Within r²SCAN+U+rVV10, Cs2TlMn2Cl7 (space group I4/mmm) is found to have a hole mass (in the ab plane) of 10 m_e and a hole mass (along c) of 6.2 m_e.
BaPt₃Au₂ (space group No. 191) was studied in r2SCAN meta-GGA, where its volume equals 20.3 Å³ per atom.
Within r²SCAN+rVV10, NaYTeS (space group No. 160) is found to have a calculated least direct gap of 2.45 eV and a calculated band gap with spin-orbit coupling of 1.23 eV.
Within r²SCAN+rVV10, Tl₂Ag₂HfSe₄ (space group No. 12) is found to have a mean Bader charge (Tl) of 0.57 e, a mean Bader charge (Ag) of 0.23 e, a mean Bader charge (Hf) of 2.10 e and a mean Bader charge (Se) of -0.93 e.
Ba₃PdAs₂ (space group No. 62) was studied in r²SCAN+rVV10, where its volume equals 31.3 Å³ per atom.
Within r2SCAN meta-GGA, Ho₂Mo₃Si₄ (space group No. 14) is found to have a mean Bader charge (Ho) of 1.45 e, a mean Bader charge (Mo) of 0.19 e and a mean Bader charge (Si) of -0.87 e.
A Ca-on-Si substitution (Ca_Si) in a-SiO₂ was studied in HSE06 hybrid DFT (remark: this method missed its lab check; a learned potential made the glass; HSE06 spreads holes too much in silica), where its standard deviation over sites of the vertical level above valence band (charge -1 to 0) equals 0.09 eV, its standard deviation over sites of the vertical level above valence band (charge -1 to -2) equals 0.58 eV and its standard deviation over sites of the vertical level above valence band (charge -2 to -1) equals 0.17 eV.
Sc₁₂Co₆Ge (space group No. 204) was studied in r2SCAN meta-GGA, where its mean Bader charge (Co) equals -1.89 e and its mean Bader charge (Ge) equals -2.42 e.